Computed values

DD-RSH-CAM gives a H interstitial (H_i) in Ca2Zr3O8 in No. 12 a transition level above valence band (+1/-1) of 5.53 eV and a transition level below conduction band (+1/-1) of 1.48 eV.
HSE gives a defect pair of Sn-site In and Sn-site Sb (In_Sn–Sb_Sn) in rutile tin dioxide a transition level above valence band (+1/0) of 0.26 eV and a transition level below conduction band (+1/0) of 2.58 eV.
HSE predicts that V on Zn's site in Cu2ZnSiTe2S2 in C2 has a transition level above valence band (+1/0) of 0.26 eV and a transition level below conduction band (+1/0) of 1.52 eV.
r2SCAN with HSE06 band edges gives Se-site F (F_Se) in Cu2CdGeSeS3 in No. 8 (remark: further charges may be stable) a transition level above valence band (+1/-1) of 0.96 eV and a transition level below conduction band (+1/-1) of 0.45 eV.
r2SCAN+rVV10 with HSE06 band edges predicts that K-site Ba (Ba_K) in K8At5Br3 in No. 166 (6c site (0, 0, 0.26)) has a transition level above valence band (+1/0) of 3.85 eV and a transition level below conduction band (+1/0) of 0.16 eV.
r2SCAN with HSE06 band edges gives interstitial Ti (Ti_i) in hafnium titanate (HfTiO4) in No. 2 (remark: further charges may be stable) a transition level above valence band (+1/0) of 4.27 eV and a transition level below conduction band (+1/0) of 0.64 eV.
PBE0 gives a defect pair of Mg-site Al and a H interstitial (Al_Mg–H_i) in magnesium oxide (MgO) a transition level above valence band (+2/0) of 4.71 eV.
r²SCAN gives interstitial Al in amorphous AlN (mean over sites) (remark: the same calculation in HSE06 failed its lab check in oxides; a learned potential made the glass) a transition level above valence band (+3/+2) of 1.51 eV, a transition level above valence band (+2/+1) of 1.48 eV and a transition level above valence band (+3/+1) of 1.50 eV.
HSE predicts that Mg on Pr's site in PrBO3 in Pnma (remark: 4f levels left out) has a transition level above valence band (+1/-1) of 0.99 eV and a transition level below conduction band (+1/-1) of 5.35 eV.
r2SCAN+rVV10 with HSE06 band edges predicts that a H interstitial (H_i) in wurtzite-stannite Ag2HgSnSe4 has a transition level above valence band (+1/0) of 0.43 eV and a transition level below conduction band (+1/0) of 0.01 eV.
HSE predicts that V on In's site in InSbS3 in Pnma has a transition level above valence band (+2/+1) of 0.08 eV, a transition level below conduction band (+2/+1) of 2.07 eV, a transition level above valence band (+1/0) of 0.36 eV, a transition level below conduction band (+1/0) of 1.79 eV, a transition level above valence band (0/-1) of 1.53 eV and a transition level below conduction band (0/-1) of 0.61 eV.
HSE predicts that a F-on-O antisite (F_O) in Sr3B6O11F2 in No. 4 (position 2a, x/a = 0.31, y/b = 0.02, z/c = 0.69) has a transition level above valence band (+1/-1) of 5.11 eV and a transition level below conduction band (+1/-1) of 2.13 eV.
HSE gives Si-site Fe (Fe_Si) in coesite (silica) in No. 15 (Wyck. 8f, x/a = 0.22, y/b = 0.41, z/c = 0.46) a transition level above valence band (+1/0) of 0.54 eV, a transition level below conduction band (+1/0) of 7.17 eV, a transition level above valence band (0/-1) of 1.85 eV, a transition level below conduction band (0/-1) of 5.85 eV, a transition level above valence band (-1/-2) of 6.72 eV and a transition level below conduction band (-1/-2) of 0.99 eV.
r2SCAN with HSE06 band edges predicts that an As-on-S antisite (As_S) in CuGeAsS in No. 160 has a transition level above valence band (0/-1) of 0.13 eV and a transition level below conduction band (0/-1) of 0.26 eV.
HSE gives interstitial O in Ba2Al2O5 in Imma (remark: further charges may be stable; The perfect crystal gains by a distortion that a defect or a carrier set off in another calculation, so it is probably unstable at 0 K, and these numbers are for the undistorted form) a transition level above valence band (-1/-2) of 1.13 eV and a transition level below conduction band (-1/-2) of 3.03 eV.
HSE predicts that P-site Se (Se_P) in NaP15 in No. 2 (on the 2i (0.11, 0.91, 0.35) site) has a transition level above valence band (+1/0) of 1.67 eV, a transition level below conduction band (+1/0) of 0.37 eV, a transition level above valence band (0/-1) of 1.85 eV and a transition level below conduction band (0/-1) of 0.19 eV.
HSE predicts that a H interstitial (H_i) in pyroxene CaZnGe2O6 has a transition level above valence band (+1/-1) of 3.99 eV and a transition level below conduction band (+1/-1) of 0.51 eV.
HSE gives Y-site Fe (Fe_Y) in YBiO3 in No. 161 (remark: further charges may be stable) a transition level above valence band (-1/-2) of 3.75 eV, a transition level below conduction band (-1/-2) of 0.55 eV, a transition level above valence band (-2/-3) of 3.90 eV and a transition level below conduction band (-2/-3) of 0.40 eV.
HSE gives F on S's site in pyrite-type RuS2 in Pa-3 a transition level above valence band (+1/0) of 1.03 eV and a transition level below conduction band (+1/0) of 0.71 eV.
r2SCAN with HSE06 band edges predicts that Al-site Si (Si_Al) in WZ aluminum arsenide has a transition level above valence band (+1/0) of 2.04 eV, a transition level below conduction band (+1/0) of 0.35 eV, a transition level above valence band (0/-1) of 2.07 eV and a transition level below conduction band (0/-1) of 0.32 eV. Measurements on AlAs (F-43m) find a defect level below the conduction band of 0.07 eV (for Si, donor).
r2SCAN with HSE06 band edges predicts that Sc-site Mg (Mg_Sc) in scandium(III) selenide (Sc2Se3) in No. 70 (Wyckoff position 16g (0.12, 0.12, 0.38)) has a transition level above valence band (0/-1) of 0.01 eV and a transition level below conduction band (0/-1) of 1.44 eV.
HSE gives the O vacancy (V_O) in dicalcium aluminate (Ca2Al2O5) in No. 69 (Wyck. 8f, x/a = 0.25, y/b = 0.25, z/c = 0.25) (remark: further charges may be stable) a transition level above valence band (+2/+1) of 3.01 eV, a transition level below conduction band (+2/+1) of 2.15 eV, a transition level above valence band (+1/0) of 3.73 eV and a transition level below conduction band (+1/0) of 1.43 eV.
HSE predicts that Hf-site Pb (Pb_Hf) in O0.6667Hf0.1667Si0.1667 glass (site-to-site average) (remark: this method failed its lab check; a learned potential made the glass) has a transition level above valence band (0/-1) of 2.59 eV, a transition level below conduction band (0/-1) of 3.35 eV, a transition level above valence band (-1/-2) of 2.04 eV, a transition level below conduction band (-1/-2) of 3.90 eV, a transition level above valence band (0/-2) of 2.31 eV and a transition level below conduction band (0/-2) of 3.63 eV.
DD-RSH-CAM predicts that interstitial H in InGaO3 in R-3 has a transition level above valence band (+1/0) of 4.47 eV and a transition level below conduction band (+1/0) of 0.02 eV.